{"formula": "tetragonal BiLa4Se3", "sg": "I4/mmm, #139", "xc": "r2SCAN+rVV10", "PDOS(E_F) of lanthanum 5d orbitals per eV per atom of La": 0.79, "PDOS(E_F) of lanthanum 4f orbitals per eV per atom of La": 0.19, "PDOS(E_F) of bismuth 6s orbitals per eV per atom of Bi": 0.005, "PDOS(E_F) of bismuth 6p orbitals per eV per atom of Bi": 0.13, "PDOS(E_F) of selenium 4p orbitals per eV per atom of Se": 0.058}
{"formula": "HfCo4Cu", "sg": "F-43m", "xc": "r2SCAN", "PDOS(E_F) of hafnium 5d orbitals per eV per atom of Hf": 0.56, "PDOS(E_F) of cobalt 3d orbitals per eV per atom of Co": 1.19, "PDOS(E_F) of copper 3d orbitals per eV per atom of Cu": 0.14}
{"formula": "rhombohedral CaCs2F12Zn3", "sg": "R-3m, #166", "xc": "r2SCAN", "PDOS(E_F) of calcium 3d orbitals per eV per atom of Ca": 0.018, "PDOS(E_F) of zinc 3d orbitals per eV per atom of Zn": 0.50, "PDOS(E_F) of fluorine 2p orbitals per eV per atom of F": 0.28}
{"formula": "trigonal AgF9K3Zn2", "sg": "P-3m1, #164", "xc": "r2SCAN", "PDOS(E_F) of silver 4d orbitals per eV per atom of Ag": 1.33, "PDOS(E_F) of zinc 3d orbitals per eV per atom of Zn": 0.064, "PDOS(E_F) of fluorine 2p orbitals per eV per atom of F": 0.10}
{"formula": "hexagonal MoS8Ta4", "sg": "P63/mmc, #194", "xc": "r2SCAN", "PDOS(E_F) of tantalum 5d orbitals per eV per atom of Ta": 0.26, "PDOS(E_F) of molybdenum 4d orbitals per eV per atom of Mo": 0.27, "PDOS(E_F) of sulfur 3p orbitals per eV per atom of S": 0.042}
{"formula": "orthorhombic La3Sn5Tl2", "sg": "Cmmm, #65", "xc": "r2SCAN", "PDOS(E_F) of lanthanum 5d orbitals per eV per atom of La": 0.53, "PDOS(E_F) of lanthanum 4f orbitals per eV per atom of La": 0.14, "PDOS(E_F) of thallium 6s orbitals per eV per atom of Tl": 0.071, "PDOS(E_F) of thallium 6p orbitals per eV per atom of Tl": 0.38, "PDOS(E_F) of tin 5s orbitals per eV per atom of Sn": 0.061, "PDOS(E_F) of tin 5p orbitals per eV per atom of Sn": 0.45}
{"formula": "orthorhombic Al6NbTi5", "sg": "Immm, #71", "xc": "r2SCAN", "PDOS(E_F) of titanium 3d orbitals per eV per atom of Ti": 0.99, "PDOS(E_F) of niobium 4d orbitals per eV per atom of Nb": 0.50, "PDOS(E_F) of aluminum 3p orbitals per eV per atom of Al": 0.14}
{"formula": "La4CoSn2", "sg": "P21/m", "xc": "r2SCAN", "PDOS(E_F) of lanthanum 5d orbitals per eV per atom of La": 0.55, "PDOS(E_F) of lanthanum 4f orbitals per eV per atom of La": 0.068, "PDOS(E_F) of cobalt 3d orbitals per eV per atom of Co": 0.30, "PDOS(E_F) of tin 5s orbitals per eV per atom of Sn": 0.010, "PDOS(E_F) of tin 5p orbitals per eV per atom of Sn": 0.22}
{"formula": "tetragonal CoHfO6Sr2", "sg": "P4/mmm, #123", "xc": "r2SCAN+U", "PDOS(E_F) of strontium 4d orbitals per eV per atom of Sr": 0.001, "PDOS(E_F) of cobalt 3d orbitals per eV per atom of Co": 0.15, "PDOS(E_F) of hafnium 5d orbitals per eV per atom of Hf": 0.013, "PDOS(E_F) of oxygen 2p orbitals per eV per atom of O": 0.092}
{"formula": "tetragonal AlTi2V", "sg": "P4/mmm, #123", "xc": "r2SCAN", "PDOS(E_F) of titanium 3d orbitals per eV per atom of Ti": 1.27, "PDOS(E_F) of vanadium 3d orbitals per eV per atom of V": 1.04, "PDOS(E_F) of aluminum 3p orbitals per eV per atom of Al": 0.17}
{"formula": "Y3Co2Ga9", "sg": "Immm", "xc": "r2SCAN", "PDOS(E_F) of yttrium 4d orbitals per eV per atom of Y": 0.25, "PDOS(E_F) of cobalt 3d orbitals per eV per atom of Co": 0.42, "PDOS(E_F) of gallium 4s orbitals per eV per atom of Ga": 0.014, "PDOS(E_F) of gallium 4p orbitals per eV per atom of Ga": 0.094}